{"compound": "Rh2CuAl", "space_group": "Fm-3m", "method": "revTPSS", "volume of the conventional unit cell [Å³]": 206.3, "number of formula units Z": 4}
{"compound": "EuMg6In2", "space_group": "P4/mmm", "method": "DFT-HSE06", "cell volume V [Å³]": 232.3, "number of atoms in the cell": 9}